DFT results

According to B3LYP, anhydrous beryllium sulfate (BeSO4) [I-4] has a cell volume V (12 atoms) of 148.3 Å³.
At the DFT (r2SCAN) level, ScAl3N4 [P-43m] shows a cell volume V of 91.11 Å³ and a number of formula units Z of 1.
According to r2SCAN+rVV10, Rb3ZrS3 [C2/m] has a cell volume V of 929.0 Å³ and a number of atoms in the cell of 28.
According to DFT (r2SCAN), Hf2Ru12P7 [P-6] has a cell volume V (Z = 1) of 288.8 Å³ and a volume per atom of 13.75 Å³.
At the DFT (LDA) level, α-cristobalite SiO2 [P41212] shows a cell volume V (12 atoms) of 167.5 Å³.
According to r2SCAN+U, Ba2MnSiO6 [C2/c] has a cell volume V (40 atoms) of 575.6 Å³.
At the DFT-PBEsol level, Nb3CoNi2Si3 [P3m1] shows a cell volume V of 134.3 Å³ and a number of formula units Z of 1.
According to DFT-PBEsol, ordered ZrTa0.5Nb0.5N2 [P-6m2] has a cell volume V of 88.30 Å³ and a number of atoms in the cell of 8.